Computed values

| crystal | space group | method | volume of the conventional unit cell (Z = 1) [Å³] |
|---|---|---|---|
| InPS3Se | P1 | r²SCAN | 155.5 |